First-principles data

Task: estimate the r2SCAN with HSE06 band edges result for interstitial H in ZrO2 [Pca21] (in the growth that favours it most).
Answer: formation energy in the +1 charge state with the Fermi level at the valence band maximum -1.88 eV and formation energy in the -1 charge state with the Fermi level at the valence band maximum 5.86 eV

Q: What does DFT (r2SCAN) give for FeRhIr₄ [Pmmm, orthorhombic]?
A: The electronic density of states at the Fermi level N(E_F) is 0.90 per eV per atom.

Task: estimate the r2SCAN + SOC result for p-type transport in KPO₂F₂ [Pnma, orthorhombic] (remark: The holes are so heavy that they may hop rather than move in bands, which the calculation assumes).
Answer: Seebeck coefficient (1e+18 cm⁻³ doping, 300 K) 768 μV/K, Seebeck coefficient (1e+19 cm⁻³ doping, 300 K) 569 μV/K, Seebeck coefficient (1e+20 cm⁻³ doping, 300 K) 371 μV/K and Seebeck coefficient (1e+21 cm⁻³ doping, 300 K) 171 μV/K

Task: estimate the DFT (r2SCAN) result for CaNi₂GeSb [I4mm, tetragonal].
Answer: atomic volume 18.2 A^3/atom

Task: estimate the r2SCAN+rVV10 result for Ca₂BrClF₂ [P4mm, tetragonal].
Answer: √⟨u_c²⟩ of Ca at 298 K 0.117 Å, rms thermal displacement of Ca atoms normal to the c axis at 298 K 0.088 Å, √⟨u_c²⟩ of Br at 298 K 0.108 Å, rms thermal displacement of Br atoms normal to the c axis at 298 K 0.103 Å, √⟨u_c²⟩ of Cl at 298 K 0.114 Å and rms thermal displacement of Cl atoms normal to the c axis at 298 K 0.108 Å

Q: What does DFT-PBEsol give for Cd₆S₂SeTe₃ [Cm, monoclinic] (-2% biaxial strain in the (001) plane)?
A: The strain energy is 4.278 meV atom⁻¹ and the mean biaxial stress (tension positive) is -1.132 GPa.

Q: What does r2SCAN+rVV10 give for Hf₀.₇Ta₀.₁₂Zr₀.₁La₀.₀₈O₂.₀₂ glass (remark: a learned potential made the glass; this method failed its lab check; its conductivities tend to be low)?
A: The Allen-Feldman thermal conductivity at 100 K is 0.406 W/m-K, the Allen-Feldman thermal conductivity at 150 K is 0.559 W/m-K, the Allen-Feldman thermal conductivity at 200 K is 0.676 W/m-K, the Allen-Feldman thermal conductivity at 250 K is 0.762 W/m-K, the Allen-Feldman thermal conductivity at 400 K is 0.902 W/m-K and the Allen-Feldman thermal conductivity at 500 K is 0.946 W/m-K.

Task: estimate the r2SCAN+D4 result for the (010) surface of Li2AuBi [Pnma].
Answer: surface formation energy 0.58 J/m^2

Q: What does DFT-PBEsol give for LaAu₅F₈ [I4̄m2, tetragonal]?
A: The m_h* (harmonic average over directions) is 1.423 m0.

Task: estimate the r2SCAN+U result for FeBPO₄(OH)₂ [P3₂21, trigonal].
Answer: atomic volume 9.4 A^3/atom

Q: What does DFT (r2SCAN) give for Sc2Cu3Ga [Fmmm]?
A: The Fermi-level DOS projected onto Sc 3d orbitals (per eV per Sc atom) is 0.86, the Fermi-level DOS projected onto Cu 3d orbitals (per eV per Cu atom) is 0.10, the Fermi-level DOS projected onto Ga 4s orbitals (per eV per Ga atom) is 0.031 and the Fermi-level DOS projected onto Ga 4p orbitals (per eV per Ga atom) is 0.65.

Q: What does DFT (r2SCAN) give for Sc₂CoZn [P4/mmm, tetragonal]?
A: The modulus of elasticity in shear is 53.0 GPa, the tensile modulus is 132 GPa, the Poisson's ratio σ is 0.25, the volumetric mass density is 5.19 g/cc, the bulk modulus B is 87.9 GPa and the universal anisotropy is 0.37.

Task: estimate the DFT (r2SCAN) result for MgBe2H6 [Ibam].
Answer: V_zz(Mg) -0.13 ×10²¹ V/m², η of the EFG at Mg 0.07, size of the Mg NMR quadrupolar coupling C_Q 0.627 MHz, highest Mg NQR frequency 0.188 MHz, V_zz(Be) -0.22 ×10²¹ V/m² and η of the EFG at Be 0.80

Q: What does HSE06 with r2SCAN's spin-orbit shift give for a LaOCl/Bi₂Se₃ heterobilayer?
A: The calculated E_g(Bi₂Se₃) is 0.915 eV and the calculated E_g(LaOCl) is 5.90 eV.

Q: What does DFT (r2SCAN) give for CsScTe₂ [R3̄m, rhombohedral]?
A: The κ_lat along the a axis at 300 K from the phonon Boltzmann equation in r2SCAN is 2.11 W/m-K, the r2SCAN lattice thermal conductivity κ_L in the b direction at 300 K from the phonon Boltzmann equation is 2.11 W/m-K, the c-axis lattice thermal conductivity at 300 K from the Boltzmann transport equation with r2SCAN is 1.63 W/m-K, the thermal-conductivity-weighted median phonon mean free path at 300 K from r2SCAN BTE calculations is 11.6 nm, the isotropic average of the lattice thermal conductivity tensor at 300 K without isotopic disorder (phonon Boltzmann equation, r2SCAN meta-GGA) is 1.96 W/m-K and the relative weight of four-phonon processes in the scattering of heat-conducting phonons at 300 K (r2SCAN Boltzmann transport) is 10.2 %.

Task: estimate the hybrid DFT (HSE06) result for α-quartz-type FePO₄ [P3₁21, trigonal].
Answer: electronic dielectric constant 2.99, refractive index (RI) 1.73, refractive index anisotropy (Δn) 0.044, optical reflectivity at photon energies below E_g 0.071 and clamped-ion polarisability 7.91 Å³ per formula unit
Experimentally, FePO4 (heterosite, Pnma) has a refractive index of 1.91 (at 589 nm, greatest principal value, natural mineral, may contain Mn).